DFT results

1. P-Cu2WS4, -1.5% biaxial strain in the (001) plane: PBE+D3(BJ) lowest optical phonon at the zone centre (negative if imaginary) 89.59 cm⁻¹, mean electronic relative permittivity 6.540
2. antifluorite Li2S: rev-vdW-DF2 lowest optical phonon at the zone centre (negative if imaginary) 331.0 cm⁻¹
3. β-NaN3: PET-OMAD-S (machine-learned potential) lowest optical phonon at the zone centre (negative if imaginary) 119.7 cm⁻¹
4. BaAlGe (I41md, no. 109): PBEsol lowest optical phonon at the zone centre (negative if imaginary) 74.32 cm⁻¹
5. HfN (P63/mmc, no. 194), on the lattice of NbN: PET-OMat-S (machine-learned potential) lowest optical phonon at the zone centre (negative if imaginary) 127.4 cm⁻¹
6. WC-type NbN (P-6m2), +2% biaxial strain in the (11-20) plane, other dimensions held: PET-OMAD-S (machine-learned potential) lowest optical phonon at the zone centre (negative if imaginary) 465.3 cm⁻¹
7. MgAlSi (P4/nmm): PBE+D3(BJ) lowest optical phonon at the zone centre (negative if imaginary) 131.8 cm⁻¹
8. Ba2SrTi3O9 (Pmm2, no. 25), +1% uniaxial strain along [010]: rigid-ion Morse (force field) (remark: doubtful) lowest optical phonon at the zone centre (negative if imaginary) 100.9 cm⁻¹
9. zinc-blende AlAs (F-43m), +0.8% biaxial strain in the (111) plane: PBEsol lowest optical phonon at the zone centre (negative if imaginary) 348.6 cm⁻¹, mean lattice thermal conductivity at 300 K 71.49 W/(m K), lattice thermal conductivity across the c axis at 300 K 71.29 W/(m K), lattice thermal conductivity along the c axis at 300 K 71.91 W/(m K), mean lattice thermal conductivity at 300 K with a single isotope of each element 71.49 W/(m K); vs experiment: unstrained AlAs (F-43m): thermal conductivity = 0.8 W/(cm K) (300 K); unstrained AlAs (zincblende, F-43m): thermal conductivity = 91 W/(m K) (298 K)
10. TiTaCN (P4/mmm, no. 123): r2SCAN lowest optical phonon at the zone centre (negative if imaginary) 215.4 cm⁻¹
11. antifluorite Rb2S (Fm-3m, no. 225): LDA lowest optical phonon at the zone centre (negative if imaginary) 86.09 cm⁻¹, mean electronic relative permittivity 3.382, long-wavelength refractive index (mean over directions) 1.839, birefringence (extraordinary less ordinary index) 0.000
12. WSiN2 (P3m1, no. 156): PBEsol lowest optical phonon at the zone centre (negative if imaginary) 192.3 cm⁻¹
13. TiMo4 (Fmmm, no. 69): EAM (force field) lowest optical phonon at the zone centre (negative if imaginary) 82.30 cm⁻¹
14. layered α-LiAlO2, -4.5% uniaxial strain along [0001], other dimensions held: rigid-ion Morse (force field) lowest optical phonon at the zone centre (negative if imaginary) 355.7 cm⁻¹
15. gamma-TiAl (P4/mmm): EAM (force field) lowest optical phonon at the zone centre (negative if imaginary) 161.1 cm⁻¹
16. TiNbN2 (P-6m2, no. 187): r2SCAN lowest optical phonon at the zone centre (negative if imaginary) 188.2 cm⁻¹, resistivity from phonons at 300 K (in the basal plane) 57.35 μΩ cm, resistivity from phonons at 300 K (along c) 120.2 μΩ cm, electron-phonon coupling constant λ 0.795, electrons' mean free path at 300 K 2.465 nm